DFT results

crystal; symmetry; method; result
MgI2(0001) on hexagonal MoTe2(0001); -; r²SCAN+rVV10 with HSE06 band edges; "valence band lineup (MgI2 measured from MoTe2) -1.60 eV; conduction band lineup (MgI2 measured from MoTe2) 1.33 eV"
Li4RhZrO6; C2; HSE06; calculated E_gap 1.76 eV